According to r²SCAN, Ga1 Ni2 O4(100) surface [Fd-3m, #227] (terminated by half a plane of Ga, with Ni2O4 beneath) has an average surface formation energy of 1.29 J/m² and a directionally averaged mean tensile surface stress f of 0.3 N/m.
According to r²SCAN, C1 Ga1 Ti3(010) surface [Cmcm, #63] (terminated by 2 Ga, with 2 Ti beneath and, on the other side, terminated by 2 Ti, with Ti beneath) has an average surface formation energy of 2.27 J/m² and a directionally averaged mean tensile surface stress f of 1.4 N/m.
At the r²SCAN level, the (10-10) surface of Ba3In2Al3 [P63/mmc] (ending in 2 Ba over 2 Al and, on the other side, ending in 2 Al over Al) shows an average surface formation energy of 0.71 J/m² and a directionally averaged mean tensile surface stress f of 0.2 N/m.
According to r²SCAN, Nb4 Si3 V1(110) surface [I4/mcm, #140] (terminated by 2 Nb, with Si beneath and, on the other side, V2Si2-terminated, with 2 Nb beneath) has an average surface formation energy of 2.62 J/m² and a directionally averaged mean tensile surface stress f of 2.1 N/m.
At the r²SCAN level, Ru6 Si5 Zn1(001) surface [Immm, #71] (Ru2ZnSi-terminated, with Ru2Si2 beneath and, on the other side, Ru2Si2-terminated, with Ru2Si2 beneath) shows an average surface formation energy of 1.91 J/m² and a directionally averaged mean tensile surface stress f of 3.9 N/m.
According to r²SCAN, O1 Pb2 Ti6(10-11) surface [P-3m1, #164] (terminated by 2 Ti, with 2 Ti beneath and, on the other side, Pb-terminated, with Ti beneath) has an average surface formation energy of 1.58 J/m² and a directionally averaged mean tensile surface stress f of 1.3 N/m.
At the r²SCAN level, Ni3 Si5 Y2(110) surface [Ibam, #72] (Si-terminated, with 2 Ni beneath and, on the other side, Y-terminated, with 2 Si beneath) shows an average surface formation energy of 1.71 J/m² and a directionally averaged mean tensile surface stress f of 1.1 N/m.